| crystal | space group | theory | result |
|---|---|---|---|
| Sc2P | P4/nmm | vdW-DF-cx | cell volume (Z = 2) 109.4 Å³ |
| TiV$_{5}$Sb$_{2}$ | P-4m2 | DFT (r2SCAN) | cell volume (8 atoms) 121.7 Å³ |
| InGa$_{2}$Al$_{3}$As$_{6}$ | P3m1 | DFT (r2SCAN) | cell volume 284.7 Å³; number of formula units Z 1 |
| platinum digermanide | P2$_{1}$/c | DFT (r2SCAN) | cell volume (Z = 4) 221.0 Å³ |